Computed values

[DFT (r2SCAN)] AuRh2Zr3 (P4/mmm): nearest neighbours (Zr–Rh) = 2.82 Å, nearest neighbours (Zr–Au) = 2.99 Å